Simulation summary

According to r²SCAN, orthorhombic C$_{6}$NbSi$_{4}$Ti (space group Pmm2) has a unit cell volume (Z = 1) of 137.1 Å³. At the GGA-PBEsol level, tetragonal C$_{3}$Mo$_{4}$NTi$_{4}$ (space group I4mm) shows a unit cell volume of 288.7 Å³ and a number of formula units Z of 2. According to r²SCAN+rVV10, triclinic C$_{16}$H$_{16}$CoN$_{2}$O$_{4}$ (space group P-1) has a unit cell volume of 695.0 Å³ and a number of atoms in the cell of 78. At the PET-OMat-S (machine-learned potential) level, tetragonal Ir$_{4}$NiRh$_{4}$ (space group I4/mmm) shows a unit cell volume (Z = 2) of 250.5 Å³ and a volume per atom of 13.92 Å³. According to HSEsol, orthorhombic HfLuO$_{6}$Ta (space group P2$_{1}$2$_{1}$2$_{1}$) has a unit cell volume (36 atoms) of 430.6 Å³. At the r²SCAN level, trigonal CsF$_{6}$HgLi (space group P-31c) shows a unit cell volume of 334.6 Å³, a number of atoms in the cell of 18 and a volume per atom of 18.59 Å³. According to r²SCAN+rVV10, Bi2MoO5 (space group P1) has a unit cell volume of 1209 Å³, a number of atoms in the cell of 80 and a volume per atom of 15.11 Å³. At the LDA level, cubic Ag$_{2}$InMg (space group Fm-3m) shows a unit cell volume (16 atoms) of 280.5 Å³. At the HSE level, rhombohedral CuO$_{3}$RhZn (space group R3m) shows a unit cell volume (hexagonal axes) of 212.0 Å³ and a number of formula units Z of 3. At the HSE level, orthorhombic MoP (space group Pnma) shows a unit cell volume of 113.5 Å³ and a number of atoms in the cell of 8. At the r²SCAN+D3(BJ) level, trigonal Hf$_{3}$S$_{8}$Sn (space group P-3m1) shows a unit cell volume (Z = 1) of 272.0 Å³. At the r²SCAN+rVV10 level, tetragonal Fe$_{3}$Hf$_{4}$Zn (space group P4/mmm) shows a unit cell volume of 125.4 Å³ and a number of formula units Z of 1. According to r²SCAN, Co3RuGeSi3 (space group R3) has a unit cell volume (hexagonal axes) of 279.0 Å³ and a number of formula units Z of 3. According to r²SCAN, triclinic CuGeO$_{3}$ (space group P-1) has a unit cell volume (Z = 4) of 227.6 Å³ and a volume per atom of 11.38 Å³. According to GGA-PBE, trigonal AlNi (space group P3m1) has a unit cell volume (Z = 3) of 77.30 Å³ and a volume per atom of 12.88 Å³. At the r²SCAN level, Co2Ge (space group Fm-3m) (remark: doubtful) shows a unit cell volume (12 atoms) of 155.8 Å³. According to GGA-PBEsol, monoclinic Al$_{2}$NbTa$_{2}$W$_{3}$ (space group C2) has a unit cell volume of 257.3 Å³ and a number of formula units Z of 2. At the PET-MAD-S 1.6 (machine-learned potential) level, tetragonal Te$_{4}$Ti$_{5}$ (space group I4/m) shows a unit cell volume (18 atoms) of 393.0 Å³. At the GGA-PBEsol level, tetragonal Ag$_{2}$PdZr (space group I4/mmm) shows a unit cell volume of 136.2 Å³ and a number of formula units Z of 2. At the GFN1-xTB (tight binding) level, trigonal AlAs$_{3}$In$_{3}$N (space group P3m1) shows a unit cell volume of 181.8 Å³, a number of atoms in the cell of 8 and a volume per atom of 22.73 Å³. According to r²SCAN, ZnAlON (space group P3m1) has a unit cell volume (4 atoms) of 43.84 Å³. According to r²SCAN+rVV10, BiGaO2(CO3) (space group Pnma) has a unit cell volume of 415.7 Å³ and a number of formula units Z of 4. At the PET-OMat-S (machine-learned potential) level, HfPt6Ga (space group P4/mmm) shows a unit cell volume of 127.1 Å³ and a number of formula units Z of 1. At the GGA-PBEsol level, trigonal CHf$_{4}$N$_{5}$Nb$_{2}$ (space group P-3m1) shows a unit cell volume of 133.9 Å³ and a number of atoms in the cell of 12.